First-principles data

* zirconium nitride ZrN₂ [I4/mcm, no. 140]: r2SCAN+rVV10 unit-cell volume (12 atoms) 119.8 Å³
* copper cobalt oxide Cu₅Co₂O₇ [C2/m, no. 12]: r2SCAN+U cell volume V 285.3 Å³, number of atoms in the cell 28, volume per atom 10.19 Å³
* TiPtSi2 [Pmma]: r²SCAN cell volume (Z = 2) 118.7 Å³, volume per atom 14.84 Å³
* Nb5CuB3 [P3m1]: r²SCAN unit-cell volume (9 atoms) 127.0 Å³
* hafnium zirconium nitride HfZr₅N₆ [P-62m, no. 189]: r²SCAN volume of the unit cell 157.8 Å³, number of atoms in the cell 12
* sphalerite-type CdTe: r2SCAN+rVV10 volume of the unit cell 277.8 Å³, number of atoms in the cell 8
* Mg₂OS [Pmmn, no. 59]: PET-OMat-S (machine-learned potential) unit cell volume 113.3 Å³, number of formula units Z 2
* Hg2BrI [P42cm]: rVV10 conventional cell volume 270.3 Å³, number of atoms in the cell 8
* tungsten osmium germanide WOsGe [F-43m, no. 216]: r²SCAN conventional cell volume 206.3 Å³, number of formula units Z 4
* intermetallic MgLaAg₂Zn₂ [P-3m1, no. 164]: PBEsol volume of the conventional unit cell 121.4 Å³, number of atoms in the cell 6
* intermetallic RbKBa₅Sr [Amm2, no. 38]: r²SCAN cell volume V (16 atoms) 1108 Å³
* tungsten tantalum oxide WTaO₄ [P-42₁m, no. 113]: SevenNet-l3i5 (machine-learned potential) (remark: doubtful: it relaxed to a cell whose proportions differ from the given one's by over 8%) unit cell volume (12 atoms) 151.5 Å³, volume per atom 12.62 Å³
* intermetallic Zr₄MnBi₂ [I4/mcm, no. 140]: r²SCAN volume of the unit cell 669.2 Å³, number of atoms in the cell 28
* Mn2Al5Ga [Pbam]: PET-OMat-S (machine-learned potential) (remark: not the ground state) volume of the conventional unit cell 232.3 Å³, number of formula units Z 2
* AgAlMo2O8 [C2/c]: r²SCAN cell volume 678.7 Å³, number of formula units Z 4
* actinium beryllium silicide AcBe₂Si₂ [I4/mmm, no. 139]: r²SCAN unit cell volume 172.1 Å³, number of formula units Z 2
* Sr2ZrTiO6 [Fm-3m]: SevenNet-0 (machine-learned potential) unit cell volume 538.3 Å³, number of atoms in the cell 40
* Zr3AlC [Pm-3m]: HISS cell volume (5 atoms) 90.84 Å³
* WMoO6 [Cmm2]: MACE-MPA-0 (machine-learned potential) cell volume 467.6 Å³, number of formula units Z 4
* zirconium nickel germanide ZrNi₂Ge₂ [I4/mmm, no. 139]: PBEsol unit cell volume 144.5 Å³, number of formula units Z 2, volume per atom 14.45 Å³
* RbYPo₂ [R-3m, no. 166]: r2SCAN+rVV10 volume of the unit cell (hexagonal axes) 471.0 Å³, number of formula units Z 3, volume per atom 39.25 Å³
* CsSeCN [Pnma]: r2SCAN+rVV10 cell volume V (Z = 4) 432.2 Å³, volume per atom 27.01 Å³
* CdHg₄Se₂S₃ [C2, no. 5]: Stillinger-Weber (force field) unit cell volume 524.2 Å³, number of formula units Z 2
* hafnium tantalum gallium carbide HfTaGaC [P-3m1, no. 164]: r²SCAN conventional cell volume 121.1 Å³, number of formula units Z 2